{"formula": "orthorhombic ZrCuAg₂", "sg": "Pmm2, No. 25", "xc": "r²SCAN", "CIE L*": 85, "CIE a*": -2, "CIELAB b* (+ yellow, − blue)": 14, "C*ab": 14}
{"formula": "MgIrCuIn", "sg": "F-43m", "xc": "r²SCAN", "CIE L*": 77, "CIE a*": 3, "CIELAB b* (+ yellow, − blue)": 11, "C*ab": 12}
{"formula": "tetragonal Y₂AlSi₂", "sg": "P4/mbm, No. 127", "xc": "r²SCAN", "CIE L*": 77, "CIE a*": 0.00, "CIELAB b* (+ yellow, − blue)": -3, "C*ab": 3}
{"formula": "tetragonal MnZn₂", "sg": "I4₁/amd, No. 141", "xc": "r²SCAN", "CIE L*": 83, "CIE a*": -1, "CIELAB b* (+ yellow, − blue)": 4, "C*ab": 5}
{"formula": "tetragonal La₃MgAg₄", "sg": "P4/mmm, No. 123", "xc": "r²SCAN", "CIE L*": 79, "CIE a*": 2, "CIELAB b* (+ yellow, − blue)": 2, "C*ab": 3}
{"formula": "rhombohedral Y₃Rh₈Pt", "sg": "R3̄m, No. 166", "xc": "r²SCAN", "CIE L*": 84, "CIE a*": 2, "CIELAB b* (+ yellow, − blue)": 3, "C*ab": 3}
{"formula": "tetragonal CaCu₉Cd₂", "sg": "P4/mbm, No. 127", "xc": "r²SCAN", "CIE L*": 85, "CIE a*": 6, "C*ab": 7}
{"formula": "tetragonal TmZrSb", "sg": "I4/mmm, No. 139", "xc": "r²SCAN", "CIE L*": 71, "CIE a*": 0.00, "CIELAB b* (+ yellow, − blue)": 0.00, "C*ab": 0.00}
{"formula": "monoclinic Ba₂Ge₂Si", "sg": "C2/m, No. 12", "xc": "r²SCAN", "CIE L*": 69, "CIE a*": 2, "CIELAB b* (+ yellow, − blue)": 0.00, "C*ab": 2}
{"formula": "cubic Cu₃Ni₄ZrO₁₂", "sg": "Im3̄, No. 204", "xc": "r2SCAN+U", "CIE L*": 53, "CIE a*": -2, "CIELAB b* (+ yellow, − blue)": -3, "C*ab": 4}
{"formula": "orthorhombic RhPdSn", "sg": "Pnma, No. 62", "xc": "r²SCAN", "CIE L*": 78, "CIE a*": -2, "CIELAB b* (+ yellow, − blue)": 6, "C*ab": 7}
{"formula": "tetragonal HfTi₂Ga₄", "sg": "I4/mmm, No. 139", "xc": "r²SCAN", "CIE L*": 75, "CIE a*": 2, "CIELAB b* (+ yellow, − blue)": 0.00, "C*ab": 2}
{"formula": "orthorhombic Rb₂ScSe₃", "sg": "Cmcm, No. 63", "xc": "r2SCAN+rVV10", "CIE L*": 59, "CIE a*": 8, "CIELAB b* (+ yellow, − blue)": 25, "C*ab": 26}
{"formula": "tetragonal LaRu₂Ga₂", "sg": "I4/mmm, No. 139", "xc": "r²SCAN", "CIE L*": 76, "CIE a*": 1, "CIELAB b* (+ yellow, − blue)": 3, "C*ab": 3}
{"formula": "tetragonal Sr₂ZrPd₃As₄", "sg": "P4̄m2, No. 115", "xc": "r²SCAN", "CIE L*": 69, "CIE a*": -3, "CIELAB b* (+ yellow, − blue)": 4, "C*ab": 5}
{"formula": "tetragonal La₂Pt₄ZnSb₃", "sg": "P4̄m2, No. 115", "xc": "r²SCAN", "CIE L*": 73, "CIE a*": 1, "CIELAB b* (+ yellow, − blue)": 2, "C*ab": 2}